DFT results

Compound	Symmetry	System	experiment	Functional	Remark	Result
Ag3NbSe2S2	Cmm2	Cr on Nb's site	-	r2SCAN+rVV10 with HSE06 band edges	further charges may be stable	ZPL (e⁻ capture at q = 0) 1.60 eV; dFC (electron capture, initial charge state 0) 0.07 eV; emission maximum assuming radiative electron capture by a center of charge 0 1.53 eV; emission bandwidth at 300 K for electron capture by a center of charge 0 0.14 eV
orthorhombic Zn₅Ir₆Hf	Cmmm, #65	-	-	DFT (r2SCAN)	-	Hf 5d PDOS at EF (states/eV/Hf atom) 0.23; Ir 5d PDOS at EF (states/eV/Ir atom) 0.47; Zn 3d PDOS at EF (states/eV/Zn atom) 0.024
monoclinic SnCrO₄	P2₁/c, #14	-	-	DFT (r2SCAN)	-	Cr atomic magnetic moment μ(Cr) 1.79 μB
Ba3GeO5	R3m	-	Ba3GeO5 (tetragonal): density = 5.79 g/cm³	DFT (r2SCAN)	-	formation energy relative to the convex hull 51 meV per atom; crystal binding energy relative to isolated atoms 5.38 eV/atom; density 5.39 g/cm^3